Calculated properties

* As₂GaInMg₄N₈ in Pm: DFT-r2SCAN mean bond length between the As site and its 4 nearest neighbours 1.808 Å